At the r²SCAN level, TiCrNiS₄ (space group Imma) shows an E_f of -1.12 eV atom⁻¹.
At the r²SCAN+rVV10 and r²SCAN level, NbCu₂AgSe₄ (space group P-42m) shows an average longitudinal optical (LO) phonon energy of 26 meV.